Compound, Symmetry, Theory, Photodiode bandwidth [GHz], Bandwidth-efficiency product [GHz], Saturation current density [A/cm²], Quantum efficiency at 470 nm [%]
cristobalite-like GeSe₂, I4̄2d, "a photodiode's simulation (drift-diffusion, with HSE06's gap and AMSET on r2SCAN's bands)", 15.88, 1.43, 4019.0, 9